Rh6W2MoMg3 in Cmmm, #65 | SOGGA | unit cell volume (24 atoms) 348.4 Å³ | volume per atom 14.52 Å³
Mo in Im-3m, #229 | DFT (r2SCAN) | unit cell volume (2 atoms) 31.29 Å³
Ir2ErSi2 in I4/mmm, #139 | MACE-MPA-0 (machine-learned potential) | unit cell volume 164.8 Å³ | number of formula units Z 2
CaZn3SSe3 in P3m1 | r2SCAN+D4 | unit cell volume 193.8 Å³ | number of atoms in the cell 8
Sc4Y3N7 in C2/m, #12 | PET-OMAD-S (machine-learned potential) | unit cell volume (Z = 2) 349.8 Å³
ZnPdAuMg in F-43m, #216 | DFT (PBEsol) | unit cell volume (Z = 4) 244.8 Å³
Al3Eu in Pm-3m, #221 | DFT (r2SCAN) | cell volume V (Z = 1) 80.72 Å³ | volume per atom 20.18 Å³
Pt3Zr2KAs3 in P3m1, #156 | DFT (r2SCAN) | volume of the unit cell (9 atoms) 189.7 Å³
GeSiO4 in C2221 | MACE-MPA-0 (machine-learned potential) | unit cell volume (48 atoms) 786.3 Å³
Al3ScYN5 in Imm2, #44 | DFT (PBEsol) | cell volume (20 atoms) 206.1 Å³
CuTlO in Cmcm, #63 | DFT (PBE) (remark: doubtful: it relaxed to a cell whose proportions differ from the given one's by over 8%) | unit cell volume 249.4 Å³ | number of atoms in the cell 12 | volume per atom 20.78 Å³
Co2Sm3Ge3 in Cmcm, #63 | DFT (PBEsol) | volume of the unit cell (Z = 4) 617.6 Å³
ScRbS2 in P-3m1, #164 | DFT (PBEsol) | cell volume (Z = 1) 94.80 Å³
Hg4SeTe3 in R3m | PET-OMAD-S (machine-learned potential) | unit cell volume (hexagonal axes, 24 atoms) 796.3 Å³
Sr2SiS4 in P21/m | DFT (r2SCAN) | volume of the unit cell (Z = 2) 345.0 Å³
CuAg2SbS4 in I-42m, #121 | DFT (PBEsol) | volume of the unit cell (16 atoms) 346.9 Å³ | volume per atom 21.68 Å³
InMg3Ba2 in R-3m, #166 | OFR2 | unit-cell volume (hexagonal axes, Z = 3) 565.0 Å³
Al2Ga4P3As3 in Cm, #8 | GFN1-xTB (tight binding) | volume of the conventional unit cell 542.0 Å³ | number of formula units Z 2
Ga2Tb in P6/mmm, #191 | DFT (r2SCAN) | volume of the conventional unit cell (Z = 1) 62.52 Å³ | volume per atom 20.84 Å³
Zn3As2O8 in P-1, #2 | r2SCAN+D3(BJ) | unit-cell volume 155.1 Å³ | number of atoms in the cell 13 | volume per atom 11.93 Å³
TbPd2Ge2 in I4/mmm | DFT (PBEsol) | unit cell volume 178.9 Å³ | number of formula units Z 2 | volume per atom 17.89 Å³
Mg4Se3S in P6_3/mmc, #194 | r2SCAN+rVV10 | cell volume V 375.7 Å³ | number of atoms in the cell 16
Cs2MgS3 in Cc | r2SCAN+rVV10 | unit cell volume (24 atoms) 780.0 Å³
C26H36NiO4P2 in P-1, #2 | r2SCAN+rVV10 | volume of the conventional unit cell (Z = 1) 633.4 Å³
Ga6InSb5As2 in R3m, #160 | MACE-MPA-0 (machine-learned potential) | cell volume (hexagonal axes) 1216 Å³ | number of atoms in the cell 42
Ca4Al6O12Te in I-43m | DFT (r2SCAN) | volume of the unit cell (Z = 2) 768.7 Å³
HfV2MoN4 in P2/m | DFT (PBE) | cell volume V 79.61 Å³ | number of formula units Z 1 | volume per atom 9.951 Å³
HfZrZnCuSn4 in Pmm2 | DFT (PBEsol) | unit cell volume (8 atoms) 157.8 Å³
Al7PAs6 in R3m, #160 | PET-MAD-S 1.6 (machine-learned potential) | volume of the conventional unit cell (hexagonal axes, Z = 3) 947.7 Å³ | volume per atom 22.56 Å³
VTa2CN2 in Amm2, #38 | PET-MAD-S 1.6 (machine-learned potential) | volume of the conventional unit cell 133.0 Å³ | number of formula units Z 2
WPb2BaO6 in P2_1/m, #11 | DFT (r2SCAN) | volume of the unit cell (Z = 2) 397.2 Å³
TiZrHf2O8 in I-42m, #121 | PET-OMat-S (machine-learned potential) | unit-cell volume 267.7 Å³ | number of formula units Z 2 | volume per atom 11.15 Å³